Computed values

Calculations on Zn$_{19.6}$In$_{11.1}$Sn$_{6.4}$Ga$_{5.5}$O$_{57.4}$ glass with r2SCAN+rVV10 (remark: a learned potential made the glass) yield a harmonic lattice specific heat C$_{V}$ at 100 K of 0.193 kJ/(kg K), a harmonic lattice specific heat C$_{V}$ at 150 K of 0.279 kJ/(kg K), a harmonic lattice specific heat C$_{V}$ at 200 K of 0.344 kJ/(kg K), a harmonic lattice specific heat C$_{V}$ at 250 K of 0.391 kJ/(kg K), a harmonic lattice specific heat C$_{V}$ at room temperature of 0.425 kJ/(kg K) and a harmonic lattice specific heat C$_{V}$ at 400 K of 0.467 kJ/(kg K).

With r2SCAN+rVV10, we obtain for monoclinic Ta$_{4}$Pd$_{3}$Se$_{12}$ [C2/m] a DOS at E$_{F}$ with SOC of 0.36 per eV per atom.

Calculations on CaRh5P2 [Immm] with r²SCAN yield a principal component of the electric field gradient at the calcium site of 1.77 ×10²¹ V/m², an electric field gradient asymmetry η at the calcium nucleus of 0.42, a Ca quadrupolar coupling magnitude of 1.75 MHz, a position of the highest-frequency peak in the calcium NQR spectrum of 0.368 MHz, a principal component of the electric field gradient at the phosphorus site of 4.91 ×10²¹ V/m² and an electric field gradient asymmetry η at the phosphorus nucleus of 0.15.

With SCAN, we obtain for PtCu3 [Pm-3m] (at 3 GPa) (remark: doubtful) a ⟨v$_{F}$⟩ of 5.731 10⁵ m/s.